{"formula": "Co3NiAl4", "sg": "R3", "xc": "PBEsol", "volume of the unit cell (hexagonal axes) [Å³]": 286.0, "number of formula units Z": 3}
{"formula": "monoclinic BrF4·2HF", "sg": "No. 7", "xc": "r2SCAN+rVV10", "volume of the unit cell [Å³]": 224.1, "number of atoms in the cell": 18}
{"formula": "tetragonal cadmium zirconium nitride (CdZrN2)", "sg": "No. 141", "xc": "PBEsol", "volume of the unit cell (Z = 4) [Å³]": 204.0}
{"formula": "orthorhombic cobalt nickel boride (CoNi7B4)", "sg": "No. 38", "xc": "SevenNet-0 (machine-learned potential)", "volume of the unit cell (Z = 2) [Å³]": 211.4}